Computed values

Formula, Symmetry, Functional, Average distance from Ti to its 12 nearest neighbors [Å]
Mg6Sc6ZrTi2, Fmmm, r²SCAN, 3.117